DFT results

Crystal & Symmetry & Method & Energy of formation [eV/atom] \\
\hline
rhombohedral Bi2CuRb5 & R-3m, no. 166 & PET-OMat-S+D3(BJ) (machine-learned potential) & -0.24 \\